DFT results

* Ti2SSeTe2 (P3m1): r2SCAN+rVV10 average volume per atom 24.3 Å3/atom
* HgWI6 (P-1): r2SCAN+rVV10 average volume per atom 39.6 Å3/atom
* HfTi5Ga6 (Immm): r2SCAN meta-GGA average volume per atom 15.9 Å3/atom
* TiIrGe (P-6m2): r2SCAN+rVV10 average volume per atom 14.8 Å3/atom
* TiNi5Ge (Cm): r2SCAN meta-GGA average volume per atom 11.4 Å3/atom
* Ca3Ce2PaP6 (C2/m): r2SCAN meta-GGA average volume per atom 24.8 Å3/atom
* W3MoS3Se5 (P3m1), at 4.5 GPa: HSE06+D3(BJ) average volume per atom 17.1 Å3/atom
* BaAsS2 (P21/c): r2SCAN+rVV10 average volume per atom 27.6 Å3/atom